Computed values

P6 Ru7 Zr4 (space group Im-3m) was studied in r2SCAN, where its real dielectric function ε_1(633 nm) equals 14 and its ε_2 at 633 nm equals 20.
The (112) surface of LaNi2In2 (space group P4/nmm) (no spin) was studied in r2SCAN, where its surface energy σ equals 1.0 J/m².
Cd3 Mg1 (space group P63/mmc) (gap: HSE06, wavelength: 365, period: 100, width: 30, height: 150) was studied in r²SCAN, with independent particles, where its film RI at 365 nm equals 0.60 and its Im(ñ) of the film at 365 nm equals 3.74.
Ge1 Hf1 Pd1 (space group P63mc) was studied in PBEsol, where its bulk modulus K equals 152 GPa.
Within r²SCAN+rVV10 with HSE06 band edges, a Mg-for-Ac substitution in Ac2 Cs2 Se6 Zr1 (space group C2/m) is found to have a FWHM at 300 K of the luminescence from electron capture by a centre of charge 0 of 0.53 eV.
Ga4 Ge1 O4 (space group I-4) (temperature: 300) was studied in r2SCAN, where its phonon thermal conductivity κ_ph in the direction where it is highest, from the Boltzmann equation with r2SCAN at 300 K equals 17.46 W/m-K, its κ_L (avg., isotopically pure, 300 K, r2SCAN-BTE) equals 17.63 W/m-K, its Γ_4ph/Γ_total of heat-carrying phonons at 300 K (r2SCAN, BTE) equals 5.0 %, its thermal-conductivity-weighted median phonon mean free path at 300 K from r2SCAN BTE calculations equals 169.6 nm, its a-axis lattice thermal conductivity at 300 K (r2SCAN, phonon BTE) equals 17.16 W/m-K and its b-axis lattice thermal conductivity at 300 K from the Boltzmann transport equation with r2SCAN equals 17.16 W/m-K.
Br6 Sc1 U1 (space group C2/m) was studied in r²SCAN+rVV10, where its average volume per atom equals 33 Å^3/atom.
Within r2SCAN, Ca2 La1 Rh9 (space group R-3m) is found to have a spectral reflectance R(λ) at 450 nm of 63 %, a spectral reflectance R(λ) at 550 nm of 67 %, a spectral reflectance R(λ) at 633 nm of 68 % and a spectral reflectance R(λ) at 650 nm of 68 %.
In1 Li1 O6 Si2 (space group C222) was studied in MACE-MPA-0+D3(BJ) (machine-learned potential), where its lowest Γ-point phonon frequency excluding acoustic modes (imaginary reported as negative) equals 18.76 cm^-1.
Within mBJ, Se3 Sn4 Te1 (space group Cmmm) is found to have a calculated electronic band gap of 0.0 eV.
C1 N3 Ta4 (space group Pm-3m) was studied in r2SCAN, where its lightness in the CIE L*a*b* color space equals 96, its CIELAB b* equals 5 and its C* equals 6.
Zr2Co12B7 (space group P-6) was studied in r2SCAN, where its E_form equals -0.3 eV atom⁻¹.